First-principles data

We ran r2SCAN + spin-orbit coupling on FeCoSb4 [P2/m] and found that its Co orbital moment for magnetization along the b axis is 0.038 μ_B.
We ran r2SCAN+rVV10 on CsTlAg2I4 [I222] and found that its electron effective mass is 1.80 m0.